crystal; space group; method; result
Mg2NiSbO6; P2_1/m, #11; r²SCAN+U; "Sb NQCC (absolute value) 186 MHz; highest ν_NQR(Sb) 54.0 MHz"
actinium tin hydride AcSnH; Cmcm, #63; r2SCAN; "H NQCC (absolute value) 0.0083 MHz; highest ν_NQR(H) 0.0071 MHz"